Computed values

Mg3Au5 [P4/mmm] by DFT (r2SCAN) -> interband ε2 (3 eV) 5.4, interband ε2 (5 eV) 4.2
Ca2AuGa [No. 123] by PET-OMat-S (machine-learned potential) -> formation energy -0.63 eV/atom
La2Te2S [No. 36] by HSE06+SOC -> undoped Seebeck coefficient with scattering by density of states (900 K) -878 μV/K
CsNiPdF5 [Imma] by hybrid DFT (HSE06) -> electronic permittivity 2.61, refractive index 1.62, birefringence 0.043, reflectance below the gap 0.055, electronic polarisability 10.7 Å³ per formula unit
V2TiSi2C5 [No. 156], +1% biaxial (0001) strain at constant perpendicular cell length by DFT (r2SCAN) -> mean distance to the nearest neighbour 1.925 Å, shortest distance from C to its first shell of neighbours 1.865 Å, longest distance from C to its first shell of neighbours 2.108 Å
DyPdGa2 [No. 63] by DFT (r2SCAN) -> states at the Fermi level per eV per atom of its element (Dy 5d) 0.65, states at the Fermi level per eV per atom of its element (Pd 4d) 0.18, states at the Fermi level per eV per atom of its element (Ga 4s) 0.029, states at the Fermi level per eV per atom of its element (Ga 4p) 0.28
Y2GdScS6 [No. 12] by DFT (PBEsol) -> density 4.441 g/cm³, mean distance to the nearest neighbour 2.617 Å, lattice constant a 12.07 Å, lattice constant b 3.724 Å, lattice constant c 9.541 Å, β of the conventional cell 93.38 °
Bi3Sb2 [Cm] by r2SCAN+rVV10 -> elastic constant (C44) 38.6 GPa, elastic constant (C55) 27.1 GPa, elastic constant (C66) 13.8 GPa, elastic constant (C15) -12.0 GPa, elastic constant (C25) 11.0 GPa, elastic constant (C35) -14.3 GPa
IrPd3B2 [No. 12] by DFT (r2SCAN) -> bulk modulus 197 GPa
CuMgGe3N5 [No. 4] by DFT (r2SCAN) -> formation energy -0.27 eV/atom
VCoSi [No. 186] by vdW-DF-cx -> density of states within about 0.2 eV of the Fermi level 0.319 states/eV per atom
BeAu2O4 [Fddd] by r2SCAN+rVV10 -> formation energy -0.81 eV/atom